## orthorhombic Y2TiO5 (Pnma, #62), Nb substituting for Ti (Nb(Ti))
r2SCAN with HSE06 band edges results
unpaired electrons (charge +1): 0.00
unpaired electrons (charge 0): 1
unpaired electrons (charge -1): 0.00